Simulation summary

| Compound | Space group | Theory | Convex hull distance ΔE_hull [meV/atom] | E_coh [eV atom⁻¹] | D(E_F) [per eV per atom] | Bare electronic specific heat coefficient γ [mJ/(mol K²)] | ρ [g/cm³] | Formation enthalpy with spin-orbit coupling [eV atom⁻¹] |
|---|---|---|---|---|---|---|---|---|
| Sr2Pt4In3Bi | P-4m2 | r²SCAN | 60 | 4.32 | 0.38 | 9.0 | 10.44 | -0.698 |